Simulation summary

| formula | space group | system | functional | remark | result | measured |
|---|---|---|---|---|---|---|
| MnPdO4 | C2/m | (100) surface, ending in 2 O over MnPd, from the bulk band edges | HSE06 | - | surface ionization energy 8.94 eV | - |
| Zr3Rh4P4 | Immm | - | r2SCAN | - | unscreened plasma energy of free electrons 2.16 eV; least unscreened plasma energy over polarisations 1.42 eV; lowest plasmon 20.77 eV; sunlight absorbed by an opaque piece 48 %; daylight through a 10 nm film 22 %; width of hyperbolic range 0.00 eV | - |
| AgAu2O4 | I41/a | - | r2SCAN | - | energy above hull 0.0 meV/atom; cohesive energy 3.20 eV/atom; density 10.35 g/cm³; formation energy with spin-orbit coupling -0.221 eV/atom | - |
| erbium copper sulfide (Er5CuS4) | I4/m | - | r2SCAN+rVV10 | 4f levels left out | theoretical band gap 0.00 eV | - |
| Ga3 S11 Te1 Y15 | P1 | (01-1) facet | r2SCAN | - | surface energy 0.82 J/m² | - |
| potassium vanadium telluride (KV2Te3) | P2_1/m | - | r2SCAN+rVV10 | - | largest atomic moment 2.40 μB; magnetisation 0.00 T | - |
| barium silver indium germanide (Ba2Ag3In4Ge) | P-4m2 | - | r2SCAN | - | field gradient Vzz (Ba) -3.80 ×10²¹ V/m²; field gradient's asymmetry (Ba) 0.62; quadrupole coupling size (Ba) 21.7 MHz; highest NQR line (Ba) 11.5 MHz; field gradient Vzz (Ge) -7.97 ×10²¹ V/m²; field gradient's asymmetry (Ge) 0.00 | - |
| Ag1 Cu1 Hg1 Sn1 Te4 | I-4 | - | r2SCAN+rVV10 | without LO-TO splitting | highest zone-center phonon 186 cm⁻¹ | - |
| zinc vanadium chloride (ZnV2Cl6) | C2/m | - | r2SCAN+U+rVV10 | - | hole density of states mass 9.1 m_e; effective density of valence states at 300 K 6.9e+20 per cm³; distance to the next valence band of its spin 0.00 eV | - |
| molybdenum chromium carbide (MoCrC) | P3m1 | (11-20) facet, 4.4 Å thick | HSE06 | - | density of states within about 0.2 eV of the Fermi level 0.521 states/eV per atom | - |
| nickel telluride (NiTe) | R-3m | (0001) facet, spin-paired calculation | r2SCAN+rVV10 | - | surface energy 0.29 J/m² | - |
| Ge2 Se1 Zn1 | Pmn2_1 | - | HSE06 | - | volume 23.4 Å³ per atom | - |
| C1 N2 O2 Y2 | P6_3/mmc | - | r2SCAN | - | mean on site force constant (Y) 243 N/m; mean on site force constant (C) 870 N/m; mean on site force constant (O) 194 N/m; mean on site force constant (N) 489 N/m | - |
| As1 Sb4 Se3 Y8 | R-3m | - | r2SCAN+rVV10 | - | plasma frequency 4.10 eV; rms Fermi velocity 7.41 ×10⁵ m/s; resistivity times mean free path 22.2 ×10⁻¹⁶ Ω m² | - |
| Sc2Ni2Sn intermetallic | P4/mbm | - | r2SCAN | - | elastic constant (C11) 179 GPa; elastic constant (C12) 73.8 GPa; elastic constant (C13) 93.5 GPa; elastic constant (C33) 134 GPa; elastic constant (C44) 54.1 GPa; elastic constant (C66) 43.7 GPa | - |
| Sr5NbN5 | Pbcm | at 300 K | r2SCAN | - | lattice thermal conductivity 2.6 W/(m K); isotopically pure lattice thermal conductivity 2.6 W/(m K); lattice thermal conductivity in 100 nm grains 2.0 W/(m K); lattice thermal diffusivity 1.4 mm²/s; isochoric heat capacity 1.84 MJ/(m³ K); heat capacity weighted anharmonic linewidth percent of frequency 2.7 | - |
| BaRhIrCu intermetallic | R3m | - | r2SCAN+SOC | - | orbital moments (spins along c, Cu) -0.004 μB; orbital moments (spins along a, Rh) 0.044 μB; orbital moments (spins along a, Cu) -0.002 μB | - |
| WC-type NbN | - | (0001) facet, terminated by half a layer of N over Nb | r2SCAN | - | work function 5.49 eV | NbN (phase not stated): work function 3.92 eV |
| P6_3/mmc MoTe2(0001) with a R-3m RbTbS2(10-11) overlayer, lattice match 2 | - | - | r2SCAN+rVV10 | - | work of separation 0.214 J/m²; shortest distance across 3.45 Å; interface dipole -0.940 eV | - |
| γ-SnF2 | P41212 | electrons | r2SCAN+SOC | - | Seebeck coefficient at 600 K (doping 1e+18 per cm³) -661 μV/K; Seebeck coefficient at 600 K (doping 1e+19 per cm³) -464 μV/K; Seebeck coefficient at 600 K (doping 1e+20 per cm³) -273 μV/K; Seebeck coefficient at 600 K (doping 1e+21 per cm³) -120 μV/K | - |
| Ca6 F1 N1 Sn2 | Fm-3m | - | r2SCAN shifted to the HSE06 gap | - | direct absorption at 589 nm 27 per μm; efficiency of an ideal solar cell 0.5 μm thick by direct absorption 19.2 % | - |
| P6_3/m Nb3S4(10-10) contact to I-42d AgAlS2(101) | - | - | r2SCAN+rVV10 with HSE06 band edges | this method failed a lab check: a barrier's change between two metals on one substrate | electron barrier 1.20 eV; hole barrier 1.99 eV | - |
| P-4m2 CdZnTe2(112) [zincblende (110)] with an I-42d AgAlTe2(110) overlayer, lattice match 2 | - | - | r2SCAN+rVV10 | - | work of separation 0.79 J/m²; shortest distance across 2.62 Å; interface dipole 0.12 eV | - |
| Zr3Cu2Zn7 intermetallic | R-3m | - | r2SCAN | - | mean Bader charge (Zr) 1.29 e; mean Bader charge (Cu) -0.47 e; mean Bader charge (Zn) -0.42 e | - |